DFT results

Calculations on US2I2 (C2/m) with r²SCAN+rVV10 yield a largest sphere-integrated spin magnetic moment of 1.95 μB. Calculations on Ca2FePt3Si4 (P-4m2) with r2SCAN yield a largest sphere-integrated spin magnetic moment of 2.54 μB. With r2SCAN, we obtain for MnAg2Au9 (P4/mmm) a largest sphere-integrated spin magnetic moment of 4.38 μB. Calculations on Ti5NbSn3 (P63/mcm) with r2SCAN yield a largest sphere-integrated spin magnetic moment of 0.66 μB. Calculations on Rb3YNp2Te6 (C2/m) with r²SCAN+rVV10 yield a largest sphere-integrated spin magnetic moment of 3.85 μB. With r2SCAN, we obtain for MgFe6Al6 (Immm) a largest sphere-integrated spin magnetic moment of 2.33 μB and an energy of the lowest competing magnetic order relative to the lowest altermagnetic order of -109 meV per magnetic atom. With r2SCAN, we obtain for RbCoZrS3 (P21/m) a largest sphere-integrated spin magnetic moment of 1.75 μB. With r2SCAN, we obtain for CrFeCoGe (Imm2) a largest sphere-integrated spin magnetic moment of 2.34 μB. With r²SCAN+U, we obtain for K3CuZn2F9 (C2/m) a largest sphere-integrated spin magnetic moment of 0.81 μB. With r²SCAN+rVV10, we obtain for Cs2LiZrBr6 (R-3m) a largest sphere-integrated spin magnetic moment of 0.60 μB. With r2SCAN, we obtain for Mn6Ni16P7 (Fm-3m) a largest sphere-integrated spin magnetic moment of 3.81 μB and an energy of the lowest competing magnetic order relative to the lowest altermagnetic order of -75 meV per magnetic atom. With r2SCAN, we obtain for MnFe2Ir5 (Pbam) a largest sphere-integrated spin magnetic moment of 3.47 μB, a splitting between spin-up and spin-down bands averaged over the top 1 eV of filled states of 0.037 eV, a splitting between spin-up and spin-down bands averaged over the bottom 1 eV of empty states of 0.036 eV, a maximum current spin polarization of 9 % and an energy of the lowest competing magnetic order relative to the lowest altermagnetic order of 15 meV per magnetic atom. Calculations on YOs3O9 (P21/m) with r2SCAN yield a largest sphere-integrated spin magnetic moment of 0.96 μB and an energy of the lowest competing magnetic order relative to the lowest altermagnetic order of -10 meV per magnetic atom. With r2SCAN, we obtain for Cm2CF2 (P-3m1) a largest sphere-integrated spin magnetic moment of 6.50 μB. With r²SCAN+U, we obtain for FeB4O7 (P21/m) a largest sphere-integrated spin magnetic moment of 3.45 μB. With r²SCAN+U+rVV10, we obtain for Mn2PtI8 (C2/m) a largest sphere-integrated spin magnetic moment of 4.48 μB.